Computed values

Zr5Ir6In in Immm, orthorhombic | r2SCAN meta-GGA | states at the Fermi level per eV per atom of its element (Zr 4d) 0.82 | states at the Fermi level per eV per atom of its element (Ir 5d) 0.33 | states at the Fermi level per eV per atom of its element (In 5s) 0.062 | states at the Fermi level per eV per atom of its element (In 5p) 0.47